compound	symmetry	system	functional	result
Sr2PrCu2GaO7	Ima2	-	r2SCAN	energy separation to the next valence band of the same spin 0.00 eV
cinnabar (HgS)	P3221	Li on Hg's site	HSE06	emission linewidth at 300 K for electron capture by the 0 charge state 0.31 eV
Bi2CaO4	C2/c, no. 15	(11-1) facet, O-terminated, with Bi, BiO, 2 O, O and Bi beneath, from the bulk band edges	r2SCAN	surface ionization potential 5.59 eV
Nb3ScC4	C2/m, no. 12	-	r2SCAN	G 204 GPa; tensile modulus 492 GPa